| Crystal | Space group | System | Theory | Remark | Result |
|---|---|---|---|---|---|
| Bi3InMo2O12 | C2/c | Mo vacancy | r2SCAN with HSE06 band edges | further charges may be stable | transition level (-1/+1) above E_v 1.61 eV; transition level (-1/+1) below E_c 2.34 eV; double acceptor level (-2/-1) above E_v 1.79 eV; double acceptor level (-2/-1) below E_c 2.17 eV; transition level (-6/-2) above E_v 2.25 eV; transition level (-6/-2) below E_c 1.71 eV |
| alpha-Zn3(PO4)2 | C2/c | - | r2SCAN | - | electric field gradient (EFG) V_zz at phosphorus nuclei 1.96 ×10²¹ V/m²; P-site field-gradient asymmetry parameter 0.83 |